First-principles data

[DFT (PBE)] AlSc2 (space group P6_3/mmc): cell volume (Z = 2) = 127.7 Å³, volume per atom = 21.28 Å³
[DFT (PBEsol)] In (space group Cmcm): unit cell volume = 103.1 Å³, number of atoms in the cell = 4
[DFT (PBEsol)] Sb (space group P6_3/mmc): unit cell volume (2 atoms) = 57.45 Å³
[DFT (LDA)] CuAsPCl (space group P3m1): unit-cell volume = 70.74 Å³, number of formula units Z = 1, volume per atom = 17.68 Å³